Compound & Space group & Method & Result \\
\hline
Ti2ZnGe & I4/mmm & LAK & conventional cell volume 126.0 Å³; number of formula units Z 2 \\
MnCrBr4 & P2_12_12 & r²SCAN+U+rVV10 & conventional cell volume 315.7 Å³; number of atoms in the cell 12; volume per atom 26.31 Å³ \\
CsK4CuO2S & P4/mmm & PBEsol+U & conventional cell volume 248.3 Å³; number of atoms in the cell 9; volume per atom 27.58 Å³ \\
MgCd2ZnO4 & Amm2 & MACE-MPA-0 (machine-learned potential) & conventional cell volume 231.7 Å³; number of formula units Z 2 \\
Li2CrI4 & C2/m & SevenNet-l3i5 (machine-learned potential) & conventional cell volume 440.6 Å³; number of formula units Z 2 \\
YNi3B2 & P6/mmm & r²SCAN & conventional cell volume (Z = 1) 66.18 Å³ \\
HfPI & P3m1 & LDA & conventional cell volume 75.67 Å³; number of atoms in the cell 3; volume per atom 25.22 Å³ \\
CsAgBeF4 & P2_1/m & r²SCAN & conventional cell volume (14 atoms) 225.5 Å³ \\